DFT results

YLi5 (P6/mmm) | AM05 | unit cell volume (Z = 1): 130.1 Å³ | volume per atom: 21.68 Å³
ZnFeP2O7 (P1) | HSE06 | unit cell volume (11 atoms): 126.1 Å³
Sc2C (R-3m) | r2SCAN | unit cell volume (hexagonal axes): 159.5 Å³ | number of formula units Z: 3
Ba2SrHfTi2O9 (P3m1, no. 156) | PBE | unit cell volume (15 atoms): 200.3 Å³
La2CoLiC (P4/mmm, no. 123) | HSE06 | unit cell volume (Z = 1): 104.2 Å³ | volume per atom: 20.85 Å³
ReMo3S4Se2Te2 (P3m1, no. 156) | r2SCAN+D3(BJ) | unit cell volume: 244.2 Å³ | number of atoms in the cell: 12
Zr3Nb2TaGe4 (P2/m, no. 10) | r2SCAN | unit cell volume (10 atoms): 179.1 Å³ | volume per atom: 17.91 Å³
Ir4Zn3Si (I4/mmm, no. 139) | r2SCAN | unit cell volume (16 atoms): 212.3 Å³
CoAl2 (Fd-3m) | r2SCAN | unit cell volume: 1252 Å³ | number of formula units Z: 32
Si3GeC2O2S2 (P1, no. 1) | MACE-MPA-0 (machine-learned potential) | unit cell volume: 166.3 Å³ | number of formula units Z: 1 | volume per atom: 16.63 Å³
Li4PbSnS4 (P3m1, no. 156) | HSEsol | unit cell volume: 191.9 Å³ | number of atoms in the cell: 10
Cd3ZnTe2Se2 (Amm2, no. 38) | AM05 | unit cell volume: 472.8 Å³ | number of formula units Z: 2